DFT results

We ran GGA-PBEsol on wurtzite aluminium antimonide (+0.75% biaxial strain in the (0001) plane) and found that its calculated smallest direct gap is 0.855 eV. Experiment gives unstrained AlSb (zincblende, F-43m) a smallest direct gap of 2.3 eV (0 K, at zone centre).

When rock-salt PbSe (space group Fm-3m) (-3.6% uniaxial strain along [111], other dimensions held) is calculated with DFT-LDA, the lowest optical phonon at the zone centre (negative if imaginary) is 69.82 cm⁻¹.